Q: What does DFT-PBEsol give for La2TiO5 (Pnma)?
A: The unit cell volume (32 atoms) is 483.1 Å³ and the volume per atom is 15.10 Å³.